Computed values

PdZr3O [Cmcm, no. 63] / r²SCAN / energy above hull: 0.0 meV/atom / cohesive energy: 6.28 eV/atom / states at Fermi level: 0.52 per eV per atom / unenhanced Sommerfeld coefficient: 6.15 mJ/(mol K²) / density: 7.73 g/cm³
Mn4InAlC2 [P-6m2] / r²SCAN / energy above hull: 38 meV/atom / cohesive energy: 4.38 eV/atom / states at Fermi level: 0.40 per eV per atom / unenhanced Sommerfeld coefficient: 7.60 mJ/(mol K²) / density: 6.61 g/cm³